DFT results

Compound & Space group & Theory & Mean linear thermal expansion coefficient at 300 K [10⁻⁶/K] & Mean Grüneisen parameter at 300 K & Heat capacity at constant pressure at 300 K [J/(mol K)] & Entropy at 298.15 K [J/(mol K)] \\
\hline
CaMg7 & P-6m2 & PET-OMAD-S (machine-learned potential) & 24.87 & 1.450 & 195.76 & 271.60 \\